Calculated properties

[r2SCAN meta-GGA] bixbyite indium oxide, molybdenum–carbon defect pair (MoIn–CO) (remark: a level of C_O–Mo_In may be missing): metastable transition level (5+/4+) above Ev = 0.02 eV, metastable transition level (4+/3+) above Ev = 0.30 eV, metastable triple donor level (3+/2+) above Ev = 1.35 eV, metastable double donor level (2+/1+) above Ev = 0.71 eV
[r2SCAN meta-GGA] rutile (titanium dioxide), vacancy–fluorine defect pair (VTi–FO) (remark: sensitive to the host's soft mode; the host may rearrange around F_O–v_Ti(0); F_O–v_Ti can rearrange into a lower defect): metastable acceptor level (0/1−) above Ev = 0.57 eV
[r2SCAN meta-GGA] alpha-alumina, copper–nitrogen defect pair (Cu_i–N_O) (remark: N_O–Cu_i(+5) may not be converged): metastable transition level (5+/4+) above Ev = -1.33 eV
[HSE06 hybrid DFT] 2H-MoS2 (P63/mmc), F on S's site next to interstitial H: metastable double donor level (2+/1+) above Ev = 0.37 eV, metastable double donor level (2+/1+) below Ec = 1.07 eV